Q: What does r2SCAN+D3(BJ) give for ordered As$_{0.5}$P$_{1.5}$Bi (Cm)?
A: The unit cell volume is 309.5 Å³ and the number of atoms in the cell is 12.

Q: What does PBEsol give for GdMnO3 (Pnma) (remark: not the ground state)?
A: The volume of the conventional unit cell (20 atoms) is 221.7 Å³.